{"compound": "NbTa3Sr2Rb4O14", "space_group": "#38", "method": "r²SCAN", "cell volume V [Å³]": 722.4, "number of formula units Z": 2, "volume per atom [Å³]": 15.05}
{"compound": "titanium aluminum indium nitride (Ti4AlInN2)", "space_group": "#187", "method": "DFT-LDA", "unit cell volume [Å³]": 104.7, "number of formula units Z": 1}
{"compound": "HgAg2SiSTe3", "space_group": "#8", "method": "GGA-PBEsol", "volume of the unit cell [Å³]": 450.2, "number of atoms in the cell": 16}
{"compound": "CdP6ON10", "space_group": "#12", "method": "r²SCAN+rVV10", "volume of the unit cell [Å³]": 386.6, "number of atoms in the cell": 36}
{"compound": "PdAg5 intermetallic", "space_group": "#65", "method": "r²SCAN+SOC", "unit cell volume (Z = 2) [Å³]": 201.6}
{"compound": "IrCo5Ni intermetallic", "space_group": "#65", "method": "MACE-MPA-0 (machine-learned potential)", "unit-cell volume (28 atoms) [Å³]": 322.6}
{"compound": "InTaS3I", "space_group": "Pmmn", "method": "r²SCAN+rVV10", "volume of the conventional unit cell (Z = 2) [Å³]": 330.7}
{"compound": "Y2ScAg3 intermetallic", "space_group": "#123", "method": "r²SCAN+SOC", "unit cell volume [Å³]": 134.7, "number of atoms in the cell": 6}
{"compound": "strontium lead tin oxide (SrPb2SnO)", "space_group": "#123", "method": "SCAN+rVV10", "volume of the conventional unit cell [Å³]": 125.8, "number of formula units Z": 1}
{"compound": "Li2O", "space_group": "P63mc", "method": "GGA-PBE", "cell volume V [Å³]": 149.6, "number of atoms in the cell": 18}
{"compound": "yttrium selenide (Y4Se5)", "space_group": "#87", "method": "r²SCAN", "cell volume [Å³]": 470.7, "number of formula units Z": 2, "volume per atom [Å³]": 26.15}
{"compound": "Zr4S5TeSe2", "space_group": "#8", "method": "optB88-vdW", "unit cell volume [Å³]": 598.6, "number of formula units Z": 2, "volume per atom [Å³]": 24.94}
{"compound": "barium chromium bromide (BaCrBr4)", "space_group": "#140", "method": "r²SCAN+rVV10", "volume of the conventional unit cell (24 atoms) [Å³]": 785.5}
{"compound": "CuMnSb", "space_group": "I-4m2", "method": "GGA-PBEsol", "volume of the conventional unit cell [Å³]": 106.9, "number of atoms in the cell": 6, "volume per atom [Å³]": 17.82}
{"compound": "Ge2Si3C3Sn2", "space_group": "#160", "method": "DFT-LDA", "volume of the conventional unit cell (hexagonal axes) [Å³]": 470.4, "number of formula units Z": 3}
{"compound": "Zn4SeTe3", "space_group": "#121", "method": "PET-MAD-S 1.6 (machine-learned potential)", "unit cell volume (16 atoms) [Å³]": 431.5}
{"compound": "MgO2", "space_group": "R-3m", "method": "RPBE", "volume of the unit cell (hexagonal axes, Z = 3) [Å³]": 95.98, "volume per atom [Å³]": 10.66}
{"compound": "Mg6TiNb2Pb3 intermetallic", "space_group": "#12", "method": "OFR2", "volume of the conventional unit cell [Å³]": 479.0, "number of formula units Z": 2}
{"compound": "TaMoPt4 intermetallic", "space_group": "#47", "method": "GGA-PBEsol", "unit cell volume [Å³]": 91.24, "number of formula units Z": 1}
{"compound": "RuHg6Ag16NaSi8O32", "space_group": "#5", "method": "r²SCAN", "cell volume (Z = 2) [Å³]": 1812}
{"compound": "PdK4P2S8", "space_group": "#2", "method": "GGA-PBEsol", "unit-cell volume (Z = 1) [Å³]": 385.2, "volume per atom [Å³]": 25.68}
{"compound": "strontium lead selenide (SrPb2Se3)", "space_group": "#71", "method": "PET-OMAD-S (machine-learned potential)", "unit cell volume (12 atoms) [Å³]": 348.4}
{"compound": "EuFeGe3", "space_group": "I4mm", "method": "GGA-PBEsol", "unit cell volume [Å³]": 178.0, "number of formula units Z": 2}
{"compound": "Hf2RuNiSi2", "space_group": "R-3m", "method": "GGA-PBEsol", "unit cell volume (hexagonal axes) [Å³]": 306.0, "number of formula units Z": 3}
{"compound": "TiNb4Ru5", "space_group": "P4/mmm", "method": "DFT-LDA", "unit cell volume [Å³]": 149.9, "number of formula units Z": 1}
{"compound": "TiGaSi", "space_group": "Cmcm", "method": "r²SCAN", "cell volume [Å³]": 180.0, "number of formula units Z": 4}
{"compound": "C40 tantalum disilicide", "space_group": "#181", "method": "MACE-MPA-0 (a learned potential that was trained on PBE), at its own relaxed structure and not DFT's", "conventional cell volume (Z = 3) [Å³]": 130.1}
{"compound": "strontium lithium palladium antimonide (Sr2LiPd4Sb3)", "space_group": "#115", "method": "PET-OMat-S (machine-learned potential)", "volume of the conventional unit cell (10 atoms) [Å³]": 229.0}
{"compound": "cesium platinum bromide (CsPtBr3)", "space_group": "#221", "method": "r²SCAN", "unit cell volume [Å³]": 146.3, "number of formula units Z": 1}
{"compound": "alpha-Ti", "space_group": "P63/mmc", "method": "r²SCAN", "unit-cell volume [Å³]": 34.59, "number of atoms in the cell": 2}
{"compound": "cobalt thallium arsenide (Co2TlAs2)", "space_group": "#139", "method": "GGA-PBEsol", "unit cell volume [Å³]": 182.9, "number of formula units Z": 2}
{"compound": "FeCu2SiSe4", "space_group": "#31", "method": "GGA-PBEsol", "remark": "not the ground state", "cell volume (16 atoms) [Å³]": 327.8}